Computed values

DFT-r2SCAN run on orthorhombic YFe7Co5 (Imm2, No. 44) finished: distance to the convex hull = 85 meV atom⁻¹, cohesive energy (E_coh) = 4.74 eV/atom, density of states at the Fermi level = 0.63 per eV per atom, bare Sommerfeld coefficient = 19.4 mJ/(mol K²), ρ_calc = 7.74 g/cm^3
DFT-r2SCAN run on monoclinic SrAgAu (C2/m, No. 12) finished: distance to the convex hull = 9 meV atom⁻¹, cohesive energy (E_coh) = 3.26 eV/atom, density of states at the Fermi level = 0.30 per eV per atom, bare Sommerfeld coefficient = 2.16 mJ/(mol K²), ρ_calc = 8.70 g/cm^3, ΔEf with SOC = -0.563 eV/atom
DFT-r2SCAN run on tetragonal Y4Ru3Cu (P4/mmm, No. 123) finished: distance to the convex hull = 0.0 meV atom⁻¹, cohesive energy (E_coh) = 5.24 eV/atom, density of states at the Fermi level = 0.42 per eV per atom, bare Sommerfeld coefficient = 7.92 mJ/(mol K²), ρ_calc = 7.58 g/cm^3
DFT-r2SCAN run on gamma-nickel (Ni) finished: distance to the convex hull = 0.0 meV atom⁻¹, cohesive energy (E_coh) = 4.65 eV/atom, density of states at the Fermi level = 1.18 per eV per atom, bare Sommerfeld coefficient = 2.78 mJ/(mol K²), ρ_calc = 9.27 g/cm^3; vs lab value: cohesive energy 423 kJ/mol (heat of atomization), Sommerfeld coefficient 7.02 mJ/(mol K²) (low temperature, low-temperature heat capacity), density 8.9 g/cm³ (fibre)
DFT-r2SCAN run on orthorhombic ScMg5In2 (Amm2, No. 38) finished: distance to the convex hull = 38 meV atom⁻¹, cohesive energy (E_coh) = 2.35 eV/atom, density of states at the Fermi level = 0.42 per eV per atom, bare Sommerfeld coefficient = 7.92 mJ/(mol K²), ρ_calc = 3.72 g/cm^3
r2SCAN+rVV10 run on hexagonal SnTa3Te6 (P63/mcm, No. 193) finished: distance to the convex hull = 73 meV atom⁻¹, cohesive energy (E_coh) = 4.67 eV/atom, density of states at the Fermi level = 0.38 per eV per atom, bare Sommerfeld coefficient = 9.0 mJ/(mol K²), ρ_calc = 8.25 g/cm^3, ΔEf with SOC = -0.315 eV/atom
DFT-r2SCAN run on FeCoB2 (Amm2) finished: distance to the convex hull = 36 meV atom⁻¹, density of states at the Fermi level = 0.43 per eV per atom, bare Sommerfeld coefficient = 4.04 mJ/(mol K²), ρ_calc = 7.27 g/cm^3
DFT-r2SCAN run on trigonal Ba3Sc2HfO9 (P-3m1, No. 164) finished: distance to the convex hull = 65 meV atom⁻¹, cohesive energy (E_coh) = 6.32 eV/atom, density of states at the Fermi level = 0.48 per eV per atom, bare Sommerfeld coefficient = 17.1 mJ/(mol K²), ρ_calc = 6.24 g/cm^3, ΔEf with SOC = -3.251 eV/atom
DFT-r2SCAN run on hexagonal CaMgNi3B (P6/mmm, No. 191) finished: distance to the convex hull = 0.0 meV atom⁻¹, cohesive energy (E_coh) = 4.30 eV/atom, density of states at the Fermi level = 0.42 per eV per atom, bare Sommerfeld coefficient = 5.88 mJ/(mol K²), ρ_calc = 5.05 g/cm^3
DFT-r2SCAN run on orthorhombic Sr3Ga9Al2 (Immm, No. 71) finished: distance to the convex hull = 100 meV atom⁻¹, cohesive energy (E_coh) = 3.10 eV/atom, density of states at the Fermi level = 0.35 per eV per atom, bare Sommerfeld coefficient = 11.5 mJ/(mol K²), ρ_calc = 5.33 g/cm^3
DFT-r2SCAN run on tetragonal Hf2Pt3Cu (P4mm, No. 99) finished: distance to the convex hull = 24 meV atom⁻¹, cohesive energy (E_coh) = 6.61 eV/atom, density of states at the Fermi level = 0.28 per eV per atom, bare Sommerfeld coefficient = 4.02 mJ/(mol K²), ρ_calc = 16.71 g/cm^3, ΔEf with SOC = -0.976 eV/atom
r2SCAN+rVV10 run on Sr2Rh3AuBi4 (P-4m2) finished: distance to the convex hull = 92 meV atom⁻¹, cohesive energy (E_coh) = 3.98 eV/atom, density of states at the Fermi level = 0.59 per eV per atom, bare Sommerfeld coefficient = 14.0 mJ/(mol K²), ρ_calc = 10.22 g/cm^3, ΔEf with SOC = -0.395 eV/atom